DFT results

O vacancy in Al2HfO5 in Cmcm (site 8f at 0 0.31 0.56) was studied in HSE06 hybrid DFT (remark: further charges may be stable), where its transition level above valence band (+2/0) equals 5.14 eV and its transition level below conduction band (+2/0) equals 1.68 eV.

HfNb5 in Cmmm, No. 65 was studied in r2SCAN meta-GGA, where its absorption of a small sphere in water (400 to 700 nm) equals 16 μm²/μm³ and its absorption of a small sphere in water (700 to 1350 nm) equals 3.2 μm²/μm³.

Within r2SCAN meta-GGA, CoNiPdPt in I-4m2, No. 119 is found to have a plasma frequency of 5.90 eV, a rms Fermi velocity of 4.88 ×10⁵ m/s, a resistivity times mean free path of 9.26 ×10⁻¹⁶ Ω m², a lowest plasma frequency of 5.81 eV, a highest plasma frequency of 6.06 eV and a resistivity times mean free path along best axis of 9.21 ×10⁻¹⁶ Ω m².

A missing Ti atom in TiSn9O20 in C2/m, No. 12 was studied in r²SCAN with HSE06 band edges, where its unpaired electrons (charge +3) equals 1, its unpaired electrons (charge +1) equals 1, its unpaired electrons (charge 0) equals 0.00, its unpaired electrons (charge -3) equals 1 and its unpaired electrons (charge -4) equals 0.00.

Within r2SCAN meta-GGA, SrPtAs in P-6m2, No. 187 is found to have a reflectance (450 nm) of 32 %, a reflectance (550 nm) of 51 %, a reflectance (633 nm) of 57 % and a reflectance (650 nm) of 58 %.

Ca2CuAu4Ga3 in P-4m2, No. 115 was studied in r2SCAN meta-GGA, where its absorption of a small sphere in water (400 to 700 nm) equals 25 μm²/μm³ and its absorption of a small sphere in water (700 to 1350 nm) equals 4.2 μm²/μm³.

LaYFe2Ge4 in Pm, No. 6 was studied in r2SCAN meta-GGA, where its elastic constant (C46) equals -0.2 GPa.

Within rVV10, VF2Cl2 in P2/c (at 4.5 GPa) is found to have a volume of 16 Å³ per atom.

Within ωB97X, Li2TeIBr5 in Cm, No. 8 (uniaxial strain ∥ [100]: -2%) is found to have a computed band gap of 6.7 eV.

Within rev-vdW-DF2, chromium thiochloride in Pmmn, No. 59 (-0.5% (001) biaxial strain) is found to have a longest distance from Cl to its first shell of neighbours of 2.358 Å and a strain normal to the (001) plane of 0.542 %.

Within r²SCAN+U, Cs2WF6 in P-3m1 is found to have an effective density of valence states at 300 K of 1.7e+21 per cm³ and a distance to the next valence band of its spin of 0.00 eV.

Within r²SCAN+rVV10, CaPb2O2Br2 in C2/m, No. 12 is found to have an elastic constant (C44) of 19.9 GPa, an elastic constant (C55) of 6.5 GPa, an elastic constant (C66) of 19.7 GPa, an elastic constant (C15) of -1.9 GPa, an elastic constant (C25) of -2.7 GPa and an elastic constant (C35) of -6.2 GPa.

Within r2SCAN meta-GGA, MoRu2 in Cmcm, No. 63 is found to have a computed band gap of 0.0 eV.

PtNi6Au in P4/mmm, No. 123 (-0.75% (001) biaxial strain) was studied in SevenNet-0 (machine-learned potential), where its energy relative to the unstrained cell equals 0.609 meV/atom and its mean in-plane stress, positive in tension equals -1.050 GPa.

Mn3Al5 in I4/mmm, No. 139 was studied in r2SCAN meta-GGA, where its width of the hyperbolic range of photon energy equals 0.00 eV, its chroma C* equals 3, its lightness L* equals 80, its redness a* equals -1, its yellowness b* equals 3 and its least plasma energy over polarisations equals 3.47 eV.

CuCoF6 in C2/m, No. 12 was studied in r²SCAN+U+rVV10, where its shear modulus equals 38.5 GPa, its Young's modulus equals 95.3 GPa, its Poisson ratio equals 0.24, its density equals 4.35 g/cm³, its hydrostatic bulk modulus equals 39.5 GPa and its universal anisotropy index equals 6.3.